Calculated properties

Crystal	Space group	Case	Method	RPBE adsorption energy of N [eV]
Zr2TcIn	P4/mmm	(001) slab	RPBE	-2.28